Calculated properties

silver tantalate (space group #167), start: HSE06
functional: G0W0@HSE06
min. Eg^dir (G0W0, HSE06 start): 4.10 eV
minimum direct gap minus fundamental gap (G0W0 on HSE06): 0.09 eV

La3AgSiS7 (space group #173), start: HSE06
functional: G0W0@HSE06
min. Eg^dir (G0W0, HSE06 start): 3.26 eV
minimum direct gap minus fundamental gap (G0W0 on HSE06): 0.16 eV

Ag3Mg2AsO6 (space group P63/mcm), start: HSE06
functional: G0W0@HSE06
min. Eg^dir (G0W0, HSE06 start): 2.69 eV
minimum direct gap minus fundamental gap (G0W0 on HSE06): 0.00 eV